Computed values

When C on As's site in In4As3P [Pmm2] (site 2g at 0 0.25 0.75, in the growth that favours it most) is calculated with r2SCAN+rVV10 with HSE06 band edges, the midgap formation energy is 2.52 eV. We ran r2SCAN with HSE06 band edges on Li on Zn's site in Zn3BeS4 [I-42m] (site 2a at 0 0 0, in the growth that favours it most) (remark: further charges may be stable) and found that its midgap formation energy is -0.44 eV. When O vacancy in rhombohedral Ca3SiO5 [R3m] (site 3a at 0 0 0.94, in the growth that favours it most) is calculated with r2SCAN with HSE06 band edges (remark: further charges may be stable; The perfect crystal gains by a distortion that a defect or a carrier set off in another calculation, so it is probably unstable at 0 K, and these numbers are for the undistorted form), the midgap formation energy is -1.10 eV. When interstitial Cu in α-quartz SiO2 [P3221] (in the growth that favours it most) is calculated with r2SCAN with HSE06 band edges, the midgap formation energy is 2.29 eV.